Calculated properties

Task: estimate the r2SCAN+rVV10 result for amorphous TiO2-Ta2O5-Nb2O5 (molar ratio 75.8:20.5:3.7) (remark: a learned potential made the glass).
Answer: specific heat capacity in the harmonic approximation at 500 K 0.540 J g⁻¹ K⁻¹ and specific heat capacity in the harmonic approximation at 600 K 0.561 J g⁻¹ K⁻¹

Task: estimate the r2SCAN+rVV10 result for amorphous Si95Al5 oxynitride with 24% N (remark: a learned potential made the glass).
Answer: specific heat capacity in the harmonic approximation at 500 K 0.968 J g⁻¹ K⁻¹ and specific heat capacity in the harmonic approximation at 600 K 1.04 J g⁻¹ K⁻¹

Q: What does r2SCAN+rVV10 give for amorphous Ge35Sb32S33 (remark: a learned potential made the glass)?
A: The specific heat capacity in the harmonic approximation at 100 K is 0.214 J g⁻¹ K⁻¹, the specific heat capacity in the harmonic approximation at 150 K is 0.262 J g⁻¹ K⁻¹, the specific heat capacity in the harmonic approximation at 200 K is 0.288 J g⁻¹ K⁻¹, the specific heat capacity in the harmonic approximation at 250 K is 0.302 J g⁻¹ K⁻¹, the specific heat capacity in the harmonic approximation at 300 K is 0.311 J g⁻¹ K⁻¹ and the specific heat capacity in the harmonic approximation at 400 K is 0.320 J g⁻¹ K⁻¹.

Task: estimate the r2SCAN+rVV10 result for amorphous Sn54Zn31Zr8In7 oxide (remark: a learned potential made the glass).
Answer: specific heat capacity in the harmonic approximation at 500 K 0.472 J g⁻¹ K⁻¹ and specific heat capacity in the harmonic approximation at 600 K 0.487 J g⁻¹ K⁻¹